DFT results

r²SCAN+rVV10 gives orthorhombic O6 Pb3 Te1 [#63] a conventional cell volume (40 atoms) of 798.8 Å³.
DFT-r2SCAN gives tetragonal Pd12 Pt1 Sn3 [#123] a conventional cell volume of 252.0 Å³, a number of atoms in the cell of 16 and a volume per atom of 15.75 Å³.
DFT (LDA) predicts that trigonal Al2 As1 In1 P2 [#156] has a conventional cell volume (Z = 1) of 133.7 Å³.
HSE06+D3 predicts that hexagonal Mo1 S16 W7 [#187] has a conventional cell volume of 401.8 Å³ and a number of formula units Z of 1.
PBE+U predicts that hexagonal Co2 Cs3 F9 Mn1 [#194] has a conventional cell volume of 506.4 Å³ and a number of atoms in the cell of 30.
DFT-r2SCAN gives monoclinic Al2 As1 Ba2 P3 Sr1 [#8] a conventional cell volume (18 atoms) of 484.6 Å³.
HSE12s gives cubic Cu6 Ga2 N1 [#225] a conventional cell volume of 450.2 Å³ and a number of formula units Z of 4.
DFT-PBEsol gives Ti2MoGe2 [P4/mbm] a conventional cell volume (10 atoms) of 152.4 Å³.
r²SCAN+D3 gives rock-salt TiN [Fm-3m] a conventional cell volume of 74.88 Å³, a number of atoms in the cell of 8 and a volume per atom of 9.360 Å³.
DFT-PBEsol gives orthorhombic Al4 Ta1 Ti1 [#38] a conventional cell volume (Z = 2) of 187.9 Å³.
MACE-MPA-0 (machine-learned potential) predicts that tetragonal Hf3 O8 Ti1 [#121] has a conventional cell volume (24 atoms) of 265.3 Å³.
r²SCAN+U gives monoclinic F16 Mn24 O32 Pb1 Si7 [#8] a conventional cell volume of 1960 Å³, a number of atoms in the cell of 160 and a volume per atom of 12.25 Å³.
DFT-PBEsol gives K2Zn2ScInCl12 [C2] a conventional cell volume of 983.3 Å³, a number of formula units Z of 2 and a volume per atom of 27.31 Å³.
DFT-r2SCAN gives orthorhombic Ba3 Cr1 N3 [#63] a conventional cell volume of 588.0 Å³, a number of formula units Z of 4 and a volume per atom of 21.00 Å³.
DFT-PBEsol predicts that orthorhombic Ba1 O6 Sr1 Zr2 [#38] has a conventional cell volume (20 atoms) of 288.6 Å³.
r²SCAN+rVV10 predicts that rhombohedral Cd1 Ge7 Te8 [#160] has a conventional cell volume (hexagonal axes) of 1306 Å³ and a number of atoms in the cell of 48.
DFT-PBEsol predicts that orthorhombic nickel monoaluminide [#62] has a conventional cell volume of 95.53 Å³ and a number of atoms in the cell of 8.
DFT-r2SCAN gives monoclinic Al1 Ga1 Li2 O4 [#12] a conventional cell volume of 134.5 Å³ and a number of atoms in the cell of 16.
rigid-ion Morse (force field) predicts that cubic Ca1 O8 Sc4 Sr1 [#216] has a conventional cell volume of 781.7 Å³ and a number of formula units Z of 4.
r²SCAN+rVV10 predicts that trigonal Ac1 O1 [#156] has a conventional cell volume (18 atoms) of 411.7 Å³.
MACE-MPA-0 (machine-learned potential) predicts that tetragonal Lu3 Ni2 Pd1 [#123] has a conventional cell volume (6 atoms) of 113.5 Å³.
r²SCAN+D3(BJ) predicts that Ni2CuS6 [C2/m] has a conventional cell volume of 287.3 Å³, a number of formula units Z of 2 and a volume per atom of 15.96 Å³.
DFT-r2SCAN gives CsCdAuS2 [Cmme] a conventional cell volume of 575.8 Å³ and a number of atoms in the cell of 20.
r²SCAN+rVV10 gives tetragonal Ge1 Hf2 Si1 Te2 [#115] a conventional cell volume of 135.0 Å³, a number of formula units Z of 1 and a volume per atom of 22.50 Å³.
DFT-PBE predicts that monoclinic Mg1 O2 Zn1 [#8] has a conventional cell volume of 392.1 Å³, a number of formula units Z of 8 and a volume per atom of 12.25 Å³.
r²SCAN+rVV10 predicts that orthorhombic Ga2 S5 Si1 [#20] has a conventional cell volume of 1352 Å³ and a number of formula units Z of 8.
MACE-MPA-0 (machine-learned potential) predicts that monoclinic Ag1 O8 P2 Rh1 [#12] has a conventional cell volume (24 atoms) of 311.8 Å³.
MACE-MPA-0 (machine-learned potential) gives tetragonal Al4 Cu1 Pt1 [#97] a conventional cell volume (12 atoms) of 187.3 Å³ and a volume per atom of 15.61 Å³.
DFT-r2SCAN predicts that BaCaP2As2 [P-1] has a conventional cell volume of 302.1 Å³ and a number of formula units Z of 2.
DFT-PBEsol gives HfZrTi2O8 [Imm2] a conventional cell volume (24 atoms) of 274.5 Å³ and a volume per atom of 11.44 Å³.
r²SCAN+rVV10 gives triclinic Br6 Cs1 I2 Tl1 [#2] a conventional cell volume (10 atoms) of 388.8 Å³.
DFT-PBE predicts that orthorhombic Fe6 Ho3 Sn5 [#71] has a conventional cell volume of 537.3 Å³ and a number of formula units Z of 2.